First-principles data

iron digermanide (C2/m); DFT (PBEsol); longitudinal sound velocity vl (polycrystalline): 5.633 km/s; vt (polycrystal): 3.219 km/s; Debye temperature from elastic constants: 443.3 K
Na₂LaBiTeS₃ (Pm); DFT (PBEsol); longitudinal sound velocity vl (polycrystalline): 3.643 km/s; vt (polycrystal): 2.050 km/s; Debye temperature from elastic constants: 228.5 K
strontium indate (Fd3̄m); MACE-MPA-0 (machine-learned potential); longitudinal sound velocity vl (polycrystalline): 5.140 km/s; vt (polycrystal): 2.320 km/s; Debye temperature from elastic constants: 310.7 K
RuCoNiAl (I4̄m2); DFT (PBEsol); longitudinal sound velocity vl (polycrystalline): 5.962 km/s; vt (polycrystal): 2.840 km/s; Debye temperature from elastic constants: 416.2 K
SrCu₃Ge₄O₁₂ (Im3̄), on the lattice of SrCu3Sn4O12; DFT (r2SCAN) (remark: doubtful: two programs disagree under PBEsol); longitudinal sound velocity vl (polycrystalline): 5.375 km/s; vt (polycrystal): 3.193 km/s; Debye temperature from elastic constants: 467.0 K
V₂SiGe (P2₁); hybrid DFT (HSE06); longitudinal sound velocity vl (polycrystalline): 6.712 km/s; vt (polycrystal): 3.400 km/s; Debye temperature from elastic constants: 477.2 K
Pd₇Zn (Fm3̄m); GFN1-xTB (tight binding); longitudinal sound velocity vl (polycrystalline): 3.621 km/s; vt (polycrystal): 1.081 km/s; Debye temperature from elastic constants: 146.7 K
Cs₃KAuCl₃ (P4/mmm); DFT (PBEsol); longitudinal sound velocity vl (polycrystalline): 2.439 km/s; vt (polycrystal): 1.314 km/s; Debye temperature from elastic constants: 127.7 K